Compound, Space group, Functional, Bandwidth of hyperbolic dispersion [eV], avg. Im ε_inter for λ from 800 to 2500 nm
tetragonal La₂Au₃Ga₄Al, P-4m2, r²SCAN, 0.00, 28
monoclinic Ca₃CuGa₃, C2/m, r²SCAN, 0.00, 30
rhombohedral Sc₄MgCu₂Au, R-3m, r²SCAN, 0.00, 29
MgHf4GaC2, P-6m2, r²SCAN, 0.00, 25
rhombohedral SrCa₂Pd₇Pt₂, R-3m, r²SCAN, 0.00, 41
Mg5Zn3, Cmmm, r²SCAN, 0.00, 68
CrNi9Zn2, P4/mmm, r²SCAN, 0.00, 68
La2Ir3AuSi4, P-4m2, r²SCAN, 0.00, 40
hexagonal CaAu₆Al₄, P-6m2, r²SCAN, 0.00, 53
monoclinic Y₄AlSeS₂, P2/m, r²SCAN, 0.00, 21
tetragonal TaNi₅Zn₄, P4/mmm, r²SCAN, 0.00, 38
monoclinic Fe₃Al, P2/m, r²SCAN, 0.00, 31